Computed values

Al2Cu4ScZr [P4/mmm, tetragonal] by DFT (r2SCAN) → energy above hull 0.0 meV/atom, cohesive energy 4.49 eV/atom, states at Fermi level 0.23 per eV per atom, unenhanced Sommerfeld coefficient 4.24 mJ/(mol K²), density 6.26 g/cm³
N2Pb2TiZr3 [P3m1, trigonal] by PBEsol+DMFT at 600 K with a fixed double counting → magnetic ions' share of the states at the poorer edge of the gap by DMFT, taken as 0 if there is no gap or a wide band sets it 0.00 %, electronic heat capacity coefficient by DMFT 10.24 mJ/(mol K²)
Ga3GePt12 [P4/mmm, tetragonal] by DFT (r2SCAN) → energy above hull 27 meV/atom, cohesive energy 5.45 eV/atom, states at Fermi level 0.53 per eV per atom, unenhanced Sommerfeld coefficient 20.2 mJ/(mol K²), density 18.17 g/cm³, formation energy with spin-orbit coupling -0.384 eV/atom
Sr4Mg4Co3Sn(PO4)8 [P1] by a learned potential, harmonic, at constant volume, without any electrons' part, on a structure that the potential relaxed and DFT didn't → harmonic heat capacity at 298 K by a learned potential 879 J/(mol K)